compound, space group, functional, min. optical phonon freq. at Γ (imag. as negative) [cm^-1]
BiBa2Na2Sb, "P-4m2, no. 115", r²SCAN, 26.46